compound; symmetry; theory; energy above hull [meV/atom]; cohesive energy [eV/atom]; density [g/cm³]
CsCuRhBr6; C2, No. 5; r2SCAN+rVV10; 83; 2.97; 4.32